First-principles data

- Rh₆In₅Al [Cmmm]: r2SCAN meta-GGA V_zz(Al) -0.31 ×10²¹ V/m², EFG asymmetry (Al) 0.55, modulus of the aluminum nuclear quadrupole coupling e²Qq/h 1.11 MHz, highest ν_NQR(Al) 0.315 MHz